Calculated properties

tetragonal Mg2HfPt9 (space group No. 123) was studied in DFT (r2SCAN), where its ε2^inter(0.5 eV) equals 40, its ε2^inter(0.75 eV) equals 33, its ε2^inter(1 eV) equals 29, its ε2^inter(1.25 eV) equals 28, its ε2^inter(1.5 eV) equals 25 and its ε2^inter(2 eV) equals 27.

Within DFT (r2SCAN), tetragonal SrPdCuGe2 (space group No. 119) is found to have a high-energy cut-off of the phonon spectrum of 26 meV.

TiAu4Al (space group Cmmm) was studied in DFT (r2SCAN), where its volume-normalised absorption cross-section of a small spherical particle in water over 400–700 nm equals 11 μm²/μm³ and its volume-normalised absorption cross-section of a small spherical particle in water over 700–1350 nm equals 3.6 μm²/μm³.

half-Heusler ZrNiSi was studied in r2SCANh, where its net spin moment equals 0.0 μB per atom.